{"formula": "Li2RhGe", "sg": "F-43m", "xc": "DFT (PBE)", "unit cell volume (16 atoms) [Å³]": 212.0, "volume per atom [Å³]": 13.25}
{"formula": "B6N5P", "sg": "P-6m2", "xc": "GFN1-xTB (tight binding)", "unit cell volume [Å³]": 121.3, "number of atoms in the cell": 12, "volume per atom [Å³]": 10.10}
{"formula": "Y5Mo2O12", "sg": "C2", "xc": "r²SCAN+U", "cell volume V [Å³]": 502.4, "number of atoms in the cell": 38, "volume per atom [Å³]": 13.22}
{"formula": "SrCa2PdAl3Ge2", "sg": "Amm2", "xc": "SG4", "cell volume (18 atoms) [Å³]": 374.4, "volume per atom [Å³]": 20.80}
{"formula": "Nb2Sn3Se10", "sg": "C2/m", "xc": "r²SCAN+D3(BJ)", "unit-cell volume (Z = 2) [Å³]": 766.3, "volume per atom [Å³]": 25.54}
{"formula": "TaNb2Cu2Al7", "sg": "Cm", "xc": "r2SCAN meta-GGA", "cell volume (24 atoms) [Å³]": 367.8, "volume per atom [Å³]": 15.32}
{"formula": "CdZn3S4", "sg": "P-4m2", "xc": "WC", "conventional cell volume [Å³]": 163.8, "number of formula units Z": 1}
{"formula": "Cs3Al7O12", "sg": "R3m", "xc": "r2SCAN meta-GGA", "conventional cell volume (hexagonal axes) [Å³]": 948.4, "number of atoms in the cell": 66, "volume per atom [Å³]": 14.37}
{"formula": "MgVAs2", "sg": "P6_3/mmc", "xc": "PET-OMat-S (machine-learned potential)", "unit cell volume [Å³]": 144.1, "number of atoms in the cell": 8, "volume per atom [Å³]": 18.01}
{"formula": "CuMgF4", "sg": "I41md", "xc": "r2SCAN meta-GGA", "conventional cell volume (Z = 4) [Å³]": 263.8}
{"formula": "VTe2", "sg": "P-3m1", "xc": "rVV10", "unit cell volume (3 atoms) [Å³]": 79.76, "volume per atom [Å³]": 26.59}
{"formula": "Hf2MoPd", "sg": "P4/mmm", "xc": "MACE-MPA-0 (machine-learned potential)", "volume of the conventional unit cell [Å³]": 72.89, "number of formula units Z": 1}
{"formula": "Cu2PSe4F", "sg": "Fmm2", "xc": "r²SCAN+rVV10", "unit-cell volume [Å³]": 3421, "number of atoms in the cell": 160}
{"formula": "TmFe8CoGe2", "sg": "I4_1/amd", "xc": "DFT (PBE)", "conventional cell volume [Å³]": 636.5, "number of formula units Z": 4}
{"formula": "CaCu2C2", "sg": "Fddd", "xc": "r2SCAN meta-GGA", "volume of the conventional unit cell [Å³]": 494.7, "number of formula units Z": 8}
{"formula": "Sc2CF2", "sg": "P-3m1", "xc": "r²SCAN+D3(BJ)", "cell volume V [Å³]": 60.84, "number of atoms in the cell": 5}
{"formula": "Mn4Al11", "sg": "P-1", "xc": "r2SCAN meta-GGA", "unit-cell volume [Å³]": 213.5, "number of atoms in the cell": 15}
{"formula": "Zn6S2Se3Te", "sg": "Pm", "xc": "DFT (PBEsol)", "volume of the conventional unit cell [Å³]": 266.0, "number of atoms in the cell": 12, "volume per atom [Å³]": 22.17}
{"formula": "Sc4Zr2C5", "sg": "C2/m", "xc": "r2SCAN meta-GGA", "cell volume V [Å³]": 320.3, "number of formula units Z": 2}
{"formula": "Fr2TiH6", "sg": "P-3m1", "xc": "HSE06 hybrid DFT", "cell volume V (9 atoms) [Å³]": 183.2}
{"formula": "ordered ScGa0.5Al1.5P3", "sg": "P31m", "xc": "DFT-LDA", "volume of the conventional unit cell [Å³]": 259.0, "number of atoms in the cell": 12}
{"formula": "Sc3Rb2CuO6", "sg": "C2/m", "xc": "DFT (PBEsol)", "remark": "doubtful: it relaxed to a cell whose proportions differ from the given one's by over 8%", "volume of the unit cell [Å³]": 336.1, "number of atoms in the cell": 24, "volume per atom [Å³]": 14.00}
{"formula": "HfPd3", "sg": "Pm-3m", "xc": "PET-OMAD-S (machine-learned potential)", "cell volume [Å³]": 61.86, "number of formula units Z": 1}
{"formula": "LiOH", "sg": "P4/nmm", "xc": "rev-vdW-DF2", "remark": "doubtful: two programs disagree under rev-vdW-DF2", "volume of the unit cell (6 atoms) [Å³]": 53.17}